Computed values

When jeppeite (potassium hexatitanate) (C2/m) is calculated with vdW-DF3-opt2, the volume of the unit cell is 532.6 Å³, the number of atoms in the cell is 42 and the volume per atom is 12.68 Å³.

When O5PdSrY2 (P4/mbm) is calculated with r2SCAN+rVV10, the unit cell volume is 239.0 Å³ and the number of formula units Z is 2.

We ran CHGNet 0.3.0 (machine-learned potential) on manganese metal (P4_132) and found that its conventional cell volume (20 atoms) is 219.4 Å³.

We ran PET-OMat-S (machine-learned potential) on CdHg4Se3Te2 (Imm2) and found that its cell volume is 661.4 Å³ and its number of formula units Z is 2.

We ran DFT (PBEsol) on Ge2Pd5Sc (Immm) and found that its conventional cell volume (16 atoms) is 257.3 Å³.

We ran hybrid DFT (HSE06) on Ga3SiY4 (Cm) and found that its cell volume is 375.0 Å³ and its number of formula units Z is 2.

When Sc24CrSe23S24 (P1) is calculated with DFT (r2SCAN), the unit cell volume (Z = 1) is 1529 Å³.

We ran TM on La4O4Pb3Sn (I4mm) and found that its volume of the unit cell is 564.3 Å³ and its number of formula units Z is 2.

When BrCuHgS (Pmma) is calculated with r2SCAN+rVV10, the unit cell volume is 375.7 Å³, the number of atoms in the cell is 16 and the volume per atom is 23.48 Å³.

When Mn3Si (R-3m) is calculated with hybrid DFT (HSE06) (remark: doubtful), the unit-cell volume (hexagonal axes, Z = 3) is 192.1 Å³.

When CoO6Sr3 (C2/m) is calculated with r2SCAN+rVV10, the conventional cell volume is 272.8 Å³ and the number of atoms in the cell is 20.

We ran PET-OMat-S (machine-learned potential) on AgAu2Ga2 (P-3m1) and found that its unit cell volume is 97.22 Å³ and its number of formula units Z is 1.

We ran PET-OMAD-S (machine-learned potential) on InAlBSb3 (Pmn21) and found that its unit-cell volume is 315.0 Å³ and its number of atoms in the cell is 12.

We ran DFT (PBEsol) on BaSrHgBi2 (Cmc21) and found that its volume of the conventional unit cell (Z = 4) is 711.2 Å³.

We ran DFT-LDA on WMoS3Se (P3m1) and found that its unit cell volume is 106.1 Å³ and its number of formula units Z is 1.

We ran DFT (r2SCAN) on Co5Cu2 (Immm) and found that its unit cell volume is 153.7 Å³ and its number of formula units Z is 2.